Computed values

## CsNaZnS$_2$ [C2/c], uniaxial [100] strain of +1.5%
DFT-PBEsol results
hole effective mass (harmonic mean over directions): 0.790 m0
E$_{strained}$ − E$_{unstrained}$: 0.195 meV per atom
uniaxial stress σ (positive in tension): 0.204 GPa